Calculated properties

| Crystal | Symmetry | Method | Unit cell volume (12 atoms) [Å³] |
|---|---|---|---|
| Y2ZrScP2 | Immm | DFT (PBEsol) | 240.9 |